xenotime TbPO4; r²SCAN0 (remark: the highest polar mode's); TO phonon frequency at Γ 1097 1/cm
spinel CdCr2O4; r²SCAN (remark: the highest polar mode's); TO phonon frequency at Γ 597 1/cm
AlSb; PET-MAD, harmonic, on a structure that the potential relaxed and DFT didn't; TO phonon frequency at Γ 305 1/cm [expt.: zone-centre TO phonon = 318 cm⁻¹ (ZnS structure, infrared reflectivity oscillator fit)]
monoclinic Ga2S3 (Cc); B3LYP (remark: the highest polar mode's); TO phonon frequency at Γ 394 1/cm [expt.: Ga2S3 (γ, F-43m): zone-centre TO phonon = 9.45 THz (298 K, infrared reflectivity)]